{"formula": "La2ScPt4Ga3", "sg": "P-4m2, tetragonal", "xc": "r2SCAN", "calculated band gap with spin-orbit coupling [eV]": 0.00}
{"formula": "Ba3Al2As4", "sg": "Pnma, orthorhombic", "case": "(0 0 1) face, outermost layer As, subsurface 2 Al, from the bulk band edges", "xc": "r2SCAN+rVV10", "surface ionization energy [eV]": 4.9}